arsenopyrite-type RhP$_2$ in #14, neutral Rh vacancy defect, Rh-rich chemical potentials / DFT (r2SCAN) (remark: ends as P on Rh's site beside a vacancy of P) / defect formation energy: 5.19 eV
ZrNi9In2 in R-3m, neutral Ni vacancy, site 3b at 0 0 0.5, Ni-rich / DFT (r2SCAN) / defect formation energy: 0.86 eV
HfTi4C5 in R-3m, neutral C vacancy (site 1 of 3), 40-atom cell, from the pure elements / hybrid DFT (HSE06) (remark: doubtful: it includes the strain energy of another functional's geometry) / defect formation energy: 1.13 eV
Sn$_2$Al$_2$Ba$_3$ in #71, neutral Al vacancy defect, Al-rich chemical potentials / DFT (r2SCAN) / defect formation energy: 1.46 eV
Ti$_6$NO in #163, neutral O vacancy defect, 64-atom simulation cell, with respect to the elemental phases / DFT (PBEsol) / defect formation energy: 6.12 eV
AgSbTe$_2$ in #164, neutral Te vacancy defect (next to 3 Ag and 3 Sb), 36-atom simulation cell, with respect to the elemental phases / BEEF-vdW (remark: doubtful: it includes the strain energy of another functional's geometry) / defect formation energy: -0.05 eV
Sn$_2$Ti$_6$O in #164, neutral native Sn interstitial, 27-atom simulation cell, with respect to the elemental phases / r2SCAN+rVV10 / defect formation energy: 4.69 eV
Bi$_3$SnIn$_{12}$ in #123, neutral In vacancy defect (site 5 of 5), 32-atom simulation cell, with respect to the elemental phases / DFT (PBEsol) / defect formation energy: 0.31 eV
Al$_3$MgSr in #119, neutral Al vacancy defect (4-fold site), 45-atom simulation cell, with respect to the elemental phases / optB88-vdW (remark: doubtful: it includes the strain energy of another functional's geometry) / defect formation energy: 1.94 eV
chalcopyrite CdGeAs$_2$, neutral As vacancy defect, As-rich chemical potentials / r2SCAN+rVV10 / defect formation energy: 2.07 eV
CuPtPS$_2$ in #36, neutral S vacancy defect (next to 2 Cu and 2 Pt), 30-atom simulation cell, with respect to the elemental phases / r2SCAN+SOC (remark: doubtful: it includes the strain energy of another functional's geometry) / defect formation energy: 2.32 eV
SnPtTe in #29, neutral Sn vacancy defect, 24-atom simulation cell, with respect to the elemental phases / DFT (LDA) (remark: doubtful: it includes the strain energy of another functional's geometry) / defect formation energy: 3.71 eV